Calculated properties

| crystal | functional | remark | threshold-voltage change (ΔV_TH) [V] | thickness added by the inserted layer [Å] | energy difference ΔE per cation relative to the parent oxide crystal [eV] |
|---|---|---|---|---|---|
| a-SiO2/largely crystalline HfO2 stack with a dipole layer of 75% V/25% Dy oxide | r2SCAN | a learned potential made the glass | -0.246 | 3.380 | -0.294 |